Calculated properties

NbV2Rh [No. 131] was studied in DFT-r2SCAN, where its volume of the conventional unit cell (Z = 2) equals 117.6 Å³ and its volume per atom equals 14.70 Å³.
Within MACE-MPA-0 (machine-learned potential), PtCoAl [No. 62] is found to have a unit cell volume of 162.2 Å³ and a number of formula units Z of 4.
Within LAK, jamesonite Pb4FeSb6S14 (remark: it relaxed far from the starting structure) is found to have a cell volume (Z = 2) of 1376 Å³.
Within DFT-PBE, InAlSb2 [No. 160] is found to have a volume of the conventional unit cell (hexagonal axes) of 398.6 Å³ and a number of formula units Z of 3.
Within r2SCAN+rVV10, LiIn3As2S2 [No. 115] is found to have a unit cell volume of 201.1 Å³ and a number of formula units Z of 1.
Within DFT-HSE06, CuInSTe [No. 9] is found to have a volume of the conventional unit cell of 411.0 Å³ and a number of atoms in the cell of 16.
Within r2SCAN+SOC, HfZr5N5 [No. 12] is found to have a cell volume V (22 atoms) of 287.8 Å³.
Within optB88-vdW, columbite calcium metaniobate is found to have a volume of the unit cell (Z = 4) of 457.2 Å³.
Sr3NbTi2O9 [No. 123] was studied in SevenNet-l3i5 (machine-learned potential), where its unit cell volume (Z = 1) equals 191.7 Å³.
Within DFT-r2SCAN, CoPt [No. 141] is found to have a unit cell volume (8 atoms) of 106.9 Å³.
Within DFT-r2SCAN, Ti2Ge2N5 [No. 164] is found to have a unit-cell volume (9 atoms) of 99.27 Å³ and a volume per atom of 11.03 Å³.
Within DFT-r2SCAN, Sr2Pd3Pt [No. 166] is found to have a unit cell volume (hexagonal axes) of 362.2 Å³ and a number of formula units Z of 3.